{"formula": "monoclinic Np2 O7 Sr2", "sg": "#11", "xc": "r2SCAN", "remark": "without LO-TO splitting", "highest Γ-point phonon frequency [cm-1]": 685}
{"formula": "BaMg2Ti2O7", "sg": "Imm2", "xc": "r2SCAN shifted to the HSE06 gap", "static index of refraction (electronic only)": 2.08, "ε_inf": 4.32, "index of refraction at 589 nm": 2.14, "zero-frequency electronic birefringence Δn(0)": 0.051, "Δn at 589 nm": 0.067, "Abbe number (ν_d)": 25}
{"formula": "Cu3(AsF6)F6", "sg": "Im-3m", "xc": "r2SCAN", "nearest-neighbour As–F distance [angstrom]": 1.73, "nearest-neighbour Cu–F distance [angstrom]": 1.90}
{"formula": "F-43m CdTe(100) on Pm-3m Mg3NF3(100)", "xc": "r2SCAN+rVV10 with HSE06 band edges", "VBM of CdTe relative to Mg3NF3 [eV]": 1.71, "CBM of CdTe relative to Mg3NF3 [eV]": -2.48}
{"formula": "orthorhombic Ho2 O4 S1 Si1", "sg": "#57", "xc": "r2SCAN", "centre wavenumber of the strongest Raman band [cm-1]": 82, "average electronic permittivity ε_el": 4.30}
{"formula": "Pm-3m TmIn3(110) on F-43m SiGe(110)", "xc": "r2SCAN+rVV10", "closest atomic contact across the interface [angstrom]": 2.73, "interface dipole [eV]": -1.44}
{"formula": "Na4Ce3PuS8", "sg": "R-3m", "xc": "r2SCAN", "volume [Å^3/atom]": 24.6}
{"formula": "Ba2GeSb4S10", "sg": "P42/mbc", "xc": "r2SCAN+rVV10", "electron effective mass [m0]": 0.46}